First-principles data

Tl2LaRbBr6 [No. 146] was studied in MACE-MPA-0 (machine-learned potential), where its unit cell volume (hexagonal axes, Z = 3) equals 1340 Å³.

Within DFT (r2SCAN), CaFe2As2 (Ca122) [No. 139] is found to have a unit cell volume (10 atoms) of 185.8 Å³.

AgVO5N [No. 11] was studied in HSE06+D3, where its volume of the conventional unit cell equals 205.6 Å³, its number of atoms in the cell equals 16 and its volume per atom equals 12.85 Å³.

Al2GaInO6 [No. 146] was studied in DFT-PBE, where its unit cell volume (hexagonal axes) equals 303.9 Å³ and its number of formula units Z equals 3.

Within DFT-PBEsol, Al2GaLuS6 [No. 160] is found to have a conventional cell volume (hexagonal axes, 30 atoms) of 629.0 Å³ and a volume per atom of 20.97 Å³.

Within DFT (r2SCAN), ScHf3Os4 [Im-3m] is found to have a cell volume V (16 atoms) of 270.1 Å³.

BiSb3Se3Te3 [No. 160] was studied in r²SCAN+D3(BJ), where its cell volume V (hexagonal axes) equals 909.0 Å³ and its number of atoms in the cell equals 30.

RhB (rhodium monoboride) [No. 71] was studied in PET-MAD-S 1.6 (machine-learned potential), where its unit cell volume equals 85.37 Å³ and its number of atoms in the cell equals 8.

TiHfZr2O8 [No. 1] was studied in CHGNet 0.3.0 (machine-learned potential), where its unit cell volume equals 140.9 Å³ and its number of formula units Z equals 1.

NiFe2Mn [No. 47] was studied in PET-OMat-S (machine-learned potential), where its cell volume V equals 45.11 Å³ and its number of formula units Z equals 1.

SnVO4 [No. 31] was studied in hybrid DFT (HSE06), where its conventional cell volume equals 145.2 Å³ and its number of atoms in the cell equals 12.

HfCu2K2S4 [No. 21] was studied in r²SCAN+rVV10, where its unit-cell volume (18 atoms) equals 403.9 Å³ and its volume per atom equals 22.44 Å³.